DFT-r2SCAN gives the (0001) surface of Cu3Zr8N8S6 (R-3m) (slab: large) an adsorption energy of H by r2SCAN of 0.28 eV, an adsorption energy of OH by r2SCAN of 0.94 eV and an adsorption energy of H less that of OH by r2SCAN of -0.66 eV.